DFT results

- Zr4Al7B (P-6m2): r2SCAN+D3(BJ)-ATM volume of the unit cell (12 atoms) 203.9 Å³
- CoMoN2 (P63/mmc): r2SCAN volume of the unit cell (8 atoms) 76.32 Å³
- MgMnPt2O6 (R3): r2SCAN+U volume of the unit cell (hexagonal axes) 333.3 Å³, number of atoms in the cell 30
- NaLi2Sb (Fm-3m): PBEsol volume of the unit cell 310.9 Å³, number of atoms in the cell 16
- ZrRuMnAl (F-43m): PET-OMat-S (machine-learned potential) volume of the unit cell 243.5 Å³, number of atoms in the cell 16
- Be2Ge3As2Te (P-4m2): r2SCAN+rVV10 volume of the unit cell 168.2 Å³, number of atoms in the cell 8, volume per atom 21.03 Å³
- wurtzite HgS (P63mc): r2SCAN volume of the unit cell (Z = 2) 104.8 Å³
- Pb2Ta15O32 (R-3): PBEsol volume of the unit cell (hexagonal axes) 1857 Å³, number of formula units Z 3
- filled skutterudite CeRu4P12: rVV10 volume of the unit cell (Z = 2) 546.0 Å³, volume per atom 16.06 Å³
- LaVGe3 (P6_3/mmc): r2SCAN+rVV10 volume of the unit cell 194.8 Å³, number of formula units Z 2, volume per atom 19.48 Å³
- LaAgPb (P6_3mc): r2SCAN volume of the unit cell 165.7 Å³, number of formula units Z 2
- HfSnS4 (P-3m1): PET-OMat-S+D3(BJ) (machine-learned potential) volume of the unit cell (6 atoms) 132.4 Å³
- ScPb2NbO6 (Pmm2): PBEsol volume of the unit cell 136.5 Å³, number of formula units Z 1
- Ag3Zn3Sn2 (Pmm2): PBE volume of the unit cell (Z = 1) 155.9 Å³
- PmSmHo2N4 (P2/m): r2SCAN volume of the unit cell 122.5 Å³, number of atoms in the cell 8
- Mn2Ga2AlIn (Amm2): MACE-MPA-0 (machine-learned potential) volume of the unit cell 212.4 Å³, number of formula units Z 2